Computed values

Li4GdBiO6 (space group C2) / DFT-r2SCAN / energy above the convex hull: 56 meV atom⁻¹ / atomization energy per atom: 4.56 eV/atom / density: 5.94 g/cm^3 / formation energy with SOC: -2.053 eV/atom